Calculated properties

tetragonal VTlK2Se4 (space group I-42m), +2% uniaxial strain along [001], other dimensions held / HSE06 / lowest Γ-point phonon frequency excluding acoustic modes (imaginary reported as negative) 37.17 cm-1
trigonal Al2Ga2N3As (space group P3m1), +3% biaxial strain in the (0001) plane, other dimensions held / PBEsol / lowest Γ-point phonon frequency excluding acoustic modes (imaginary reported as negative) 61.80 cm-1
monoclinic BeMg2Se3 (space group Cc) / r2SCAN / lowest Γ-point phonon frequency excluding acoustic modes (imaginary reported as negative) 68.59 cm-1
orthorhombic Ti2CaBaO6 (space group Pmm2) / HSE06 / lowest Γ-point phonon frequency excluding acoustic modes (imaginary reported as negative) -48.26 cm-1
rhombohedral PbSi3Ge4 (space group R3m) / PBEsol / lowest Γ-point phonon frequency excluding acoustic modes (imaginary reported as negative) 31.24 cm-1
Ga5PAs3Sb (space group R3m) / PET-OMAD-S (machine-learned potential) / lowest Γ-point phonon frequency excluding acoustic modes (imaginary reported as negative) 38.06 cm-1
monoclinic Pb4O2SBr2 (space group C2/m) / MACE-MPA-0 (machine-learned potential) / lowest Γ-point phonon frequency excluding acoustic modes (imaginary reported as negative) 41.60 cm-1
Cu2In (space group C2/c) / r2SCAN / lowest Γ-point phonon frequency excluding acoustic modes (imaginary reported as negative) 45.31 cm-1
MgCoB (space group P4/nmm) / PET-OMat-S (machine-learned potential) / lowest Γ-point phonon frequency excluding acoustic modes (imaginary reported as negative) 192.7 cm-1
trigonal Zn2Au2MgSr (space group P-3m1) / HISS / lowest Γ-point phonon frequency excluding acoustic modes (imaginary reported as negative) 53.17 cm-1
Sc2SiGeO7 (space group Cm), -2.25% biaxial strain in the (001) plane, other dimensions held / PBEsol / lowest Γ-point phonon frequency excluding acoustic modes (imaginary reported as negative) 114.6 cm-1 / average high-frequency dielectric constant 3.742 / isotropically averaged refractive index n(λ → ∞) 1.934
rhombohedral W3Hf2 (space group R-3m), on the lattice of Ti2W3 / PBEsol / lowest Γ-point phonon frequency excluding acoustic modes (imaginary reported as negative) 140.0 cm-1
tetragonal SnPdBaSi2 (space group I4mm) / HSE06 / lowest Γ-point phonon frequency excluding acoustic modes (imaginary reported as negative) 86.85 cm-1
orthorhombic Na2RbH3 (space group Immm) / PET-MAD-S 1.6 (machine-learned potential) / lowest Γ-point phonon frequency excluding acoustic modes (imaginary reported as negative) 80.48 cm-1
tetragonal ordered Al0.8Ga0.2 (space group I4/m), on the lattice of Al4Si / PBEsol / lowest Γ-point phonon frequency excluding acoustic modes (imaginary reported as negative) 150.6 cm-1
cubic CuRuP (space group F-43m) / HSE06 / lowest Γ-point phonon frequency excluding acoustic modes (imaginary reported as negative) 221.5 cm-1
NbTa2 (space group Fd-3m) / PBEsol / lowest Γ-point phonon frequency excluding acoustic modes (imaginary reported as negative) 81.29 cm-1 / dimensionless electron–phonon coupling λ_el-ph 0.630 / electron mean free path at 300 K 2.096 nm
2H-GaS, +1.2% shear strain between [1-100] and [0001] / HSE06+D3 / lowest Γ-point phonon frequency excluding acoustic modes (imaginary reported as negative) 22.47 cm-1
rhombohedral Ga7AsSb6 (space group R3m) / PBEsol (remark: metallic, and in good metals electrons carry most of the heat; the lattice part leaves out scattering by electrons, so may be too high) / lowest Γ-point phonon frequency excluding acoustic modes (imaginary reported as negative) 26.66 cm-1 / lattice thermal conductivity (κ_xx + κ_yy + κ_zz)/3 at 300 K 17.81 W/(m·K) / κ_lat ⊥ c at 300 K 18.73 W/(m·K) / κ_L along the c axis at 300 K 15.98 W/(m·K) / average lattice thermal conductivity of the isotopically pure crystal at 300 K 18.14 W/(m·K)
tetragonal SnIn2ZnN4 (space group I-4) / MACE-MPA-0+D3(BJ) (machine-learned potential) / lowest Γ-point phonon frequency excluding acoustic modes (imaginary reported as negative) 116.8 cm-1
orthorhombic BAl3P3As (space group Pmm2) / GFN1-xTB (tight binding) / lowest Γ-point phonon frequency excluding acoustic modes (imaginary reported as negative) 55.58 cm-1
cubic InTa3 (space group Pm-3n), at 6 GPa / HSE06 (remark: doubtful) / lowest Γ-point phonon frequency excluding acoustic modes (imaginary reported as negative) -56.77 cm-1
rhombohedral CuF3 (space group R-3c), +2.4% biaxial strain in the (10-10) plane / PET-OMAD-S+D3(BJ) (machine-learned potential) / lowest Γ-point phonon frequency excluding acoustic modes (imaginary reported as negative) 104.2 cm-1
hexagonal PtZr6Sb2 (space group P-62m), +1.2% biaxial strain in the (11-20) plane / SevenNet-l3i5 (machine-learned potential) / lowest Γ-point phonon frequency excluding acoustic modes (imaginary reported as negative) 60.36 cm-1